We ran r2SCAN on orthorhombic Sr$_3$Mg$_3$Sn$_8$ (space group No. 71) and found that its energy above hull is 129 meV/atom, its cohesive energy is 2.96 eV/atom, its states at Fermi level is 0.40 per eV per atom, its unenhanced Sommerfeld coefficient is 13.2 mJ/(mol K²), its density is 5.22 g/cm³ and its formation energy with spin-orbit coupling is -0.343 eV/atom. When LaAgO (space group P4/nmm) is calculated with r2SCAN, the energy above hull is 43 meV/atom, the cohesive energy is 5.34 eV/atom, the states at Fermi level is 0.15 per eV per atom, the unenhanced Sommerfeld coefficient is 1.05 mJ/(mol K²) and the density is 6.80 g/cm³. We ran r2SCAN on monoclinic HfZr$_3$Se$_6$ (space group No. 12) and found that its energy above hull is 27 meV/atom, its cohesive energy is 5.41 eV/atom, its states at Fermi level is 0.49 per eV per atom, its unenhanced Sommerfeld coefficient is 11.5 mJ/(mol K²), its density is 6.66 g/cm³ and its formation energy with spin-orbit coupling is -1.543 eV/atom. We ran r2SCAN on Pt12CuSn3 (space group P4/mmm) and found that its energy above hull is 17 meV/atom, its cohesive energy is 5.43 eV/atom, its states at Fermi level is 0.66 per eV per atom, its unenhanced Sommerfeld coefficient is 24.8 mJ/(mol K²), its density is 18.09 g/cm³ and its formation energy with spin-orbit coupling is -0.282 eV/atom. We ran r2SCAN on tetragonal Sc$_2$Rh$_4$ZnGa (space group No. 123) and found that its energy above hull is 0.0 meV/atom, its cohesive energy is 5.21 eV/atom, its states at Fermi level is 0.32 per eV per atom, its unenhanced Sommerfeld coefficient is 6.00 mJ/(mol K²) and its density is 8.94 g/cm³. We ran r2SCAN on Sc8Fe2Pt (space group C2/m) and found that its energy above hull is 167 meV/atom, its cohesive energy is 4.46 eV/atom, its states at Fermi level is 0.81 per eV per atom, its unenhanced Sommerfeld coefficient is 20.9 mJ/(mol K²), its density is 4.87 g/cm³ and its formation energy with spin-orbit coupling is -0.162 eV/atom. We ran r2SCAN on orthorhombic Ca$_3$Au$_4$Ga$_4$ (space group No. 71) and found that its energy above hull is 1 meV/atom, its cohesive energy is 3.54 eV/atom, its states at Fermi level is 0.37 per eV per atom, its unenhanced Sommerfeld coefficient is 9.5 mJ/(mol K²), its density is 8.69 g/cm³ and its formation energy with spin-orbit coupling is -0.714 eV/atom. We ran r2SCAN on monoclinic Ag$_5$Au$_5$Sn$_2$ (space group No. 12) and found that its energy above hull is 52 meV/atom, its cohesive energy is 3.20 eV/atom, its states at Fermi level is 0.29 per eV per atom, its unenhanced Sommerfeld coefficient is 8.2 mJ/(mol K²), its density is 13.27 g/cm³ and its formation energy with spin-orbit coupling is -0.033 eV/atom. We ran r2SCAN on V3Ru5 (space group Pbam) and found that its energy above hull is 0.0 meV/atom, its cohesive energy is 5.98 eV/atom, its states at Fermi level is 0.37 per eV per atom, its unenhanced Sommerfeld coefficient is 6.88 mJ/(mol K²) and its density is 10.16 g/cm³. When Cs2AgCuBr4Cl2 (space group I4/mmm) is calculated with r2SCAN+rVV10, the energy above hull is 13 meV/atom, the cohesive energy is 2.96 eV/atom, the states at Fermi level is 0.07 per eV per atom, the unenhanced Sommerfeld coefficient is 1.6 mJ/(mol K²) and the density is 4.70 g/cm³. We ran r2SCAN on tetragonal Pd$_6$AlSe$_2$ (space group No. 107) and found that its energy above hull is 28 meV/atom, its cohesive energy is 4.14 eV/atom, its states at Fermi level is 0.45 per eV per atom, its unenhanced Sommerfeld coefficient is 9.63 mJ/(mol K²) and its density is 8.96 g/cm³. When orthorhombic BaCa$_4$Zn$_2$ (space group No. 65) is calculated with r2SCAN, the energy above hull is 81 meV/atom, the cohesive energy is 1.97 eV/atom, the states at Fermi level is 0.93 per eV per atom, the unenhanced Sommerfeld coefficient is 15.33 mJ/(mol K²) and the density is 2.84 g/cm³. We ran r2SCAN on monoclinic Ni$_2$VSn (space group No. 12) and found that its energy above hull is 84 meV/atom, its cohesive energy is 4.44 eV/atom, its states at Fermi level is 0.61 per eV per atom, its unenhanced Sommerfeld coefficient is 5.72 mJ/(mol K²), its density is 8.75 g/cm³ and its formation energy with spin-orbit coupling is -0.131 eV/atom. When monoclinic RhGeTe$_4$ (space group No. 12) is calculated with r2SCAN+rVV10, the energy above hull is 32 meV/atom, the cohesive energy is 3.56 eV/atom, the states at Fermi level is 0.44 per eV per atom, the unenhanced Sommerfeld coefficient is 6.24 mJ/(mol K²), the density is 7.43 g/cm³ and the formation energy with spin-orbit coupling is -0.243 eV/atom. When rhombohedral La$_8$AsSe$_3$S$_4$ (space group No. 166) is calculated with r2SCAN+rVV10, the energy above hull is 5 meV/atom, the cohesive energy is 5.91 eV/atom, the states at Fermi level is 0.49 per eV per atom, the unenhanced Sommerfeld coefficient is 18.4 mJ/(mol K²) and the density is 6.00 g/cm³. When orthorhombic W$_4$O$_{10}$(PO$_4$) (space group No. 19) is calculated with r2SCAN, the energy above hull is 0.0 meV/atom, the cohesive energy is 6.29 eV/atom, the states at Fermi level is 0.11 per eV per atom, the unenhanced Sommerfeld coefficient is 4.8 mJ/(mol K²), the density is 6.30 g/cm³ and the formation energy with spin-orbit coupling is -2.328 eV/atom. When tetragonal Sc$_3$NiRh$_2$ (space group No. 123) is calculated with r2SCAN, the energy above hull is 10 meV/atom, the cohesive energy is 5.46 eV/atom, the states at Fermi level is 0.48 per eV per atom, the unenhanced Sommerfeld coefficient is 6.78 mJ/(mol K²) and the density is 6.80 g/cm³. We ran r2SCAN on Co4GaGe3 (space group R3) and found that its energy above hull is 39 meV/atom, its cohesive energy is 4.26 eV/atom, its states at Fermi level is 0.19 per eV per atom, its unenhanced Sommerfeld coefficient is 3.60 mJ/(mol K²) and its density is 8.87 g/cm³. When orthorhombic ScZrPt$_2$ (space group No. 63) is calculated with r2SCAN, the energy above hull is 30 meV/atom, the cohesive energy is 6.50 eV/atom, the states at Fermi level is 0.53 per eV per atom, the unenhanced Sommerfeld coefficient is 5.04 mJ/(mol K²), the density is 11.88 g/cm³ and the formation energy with spin-orbit coupling is -1.219 eV/atom. We ran r2SCAN on orthorhombic Tl$_3$SbO$_7$ (space group No. 63) and found that its energy above hull is 5 meV/atom, its cohesive energy is 3.64 eV/atom, its states at Fermi level is 0.03 per eV per atom, its unenhanced Sommerfeld coefficient is 0.8 mJ/(mol K²), its density is 9.63 g/cm³ and its formation energy with spin-orbit coupling is -0.997 eV/atom. We ran r2SCAN on orthorhombic WCrB (space group No. 62) and found that its energy above hull is 17 meV/atom, its cohesive energy is 6.17 eV/atom, its states at Fermi level is 0.59 per eV per atom, its unenhanced Sommerfeld coefficient is 4.20 mJ/(mol K²), its density is 12.79 g/cm³ and its formation energy with spin-orbit coupling is -0.280 eV/atom. When orthorhombic Y$_3$AsTe$_2$ (space group No. 71) is calculated with r2SCAN+rVV10, the energy above hull is 30 meV/atom, the cohesive energy is 5.20 eV/atom, the states at Fermi level is 0.41 per eV per atom, the unenhanced Sommerfeld coefficient is 5.76 mJ/(mol K²), the density is 6.01 g/cm³ and the formation energy with spin-orbit coupling is -1.682 eV/atom. We ran r2SCAN+rVV10 on La6GeSe3S2 (space group C2/m) and found that its energy above hull is 20 meV/atom, its cohesive energy is 5.79 eV/atom, its states at Fermi level is 0.41 per eV per atom, its unenhanced Sommerfeld coefficient is 11.5 mJ/(mol K²) and its density is 6.04 g/cm³. We ran r2SCAN on Na2LaPaS4 (space group P2/m) and found that its energy above hull is 49 meV/atom, its cohesive energy is 4.93 eV/atom, its states at Fermi level is 0.26 per eV per atom, its unenhanced Sommerfeld coefficient is 4.96 mJ/(mol K²), its density is 4.62 g/cm³ and its formation energy with spin-orbit coupling is -1.889 eV/atom.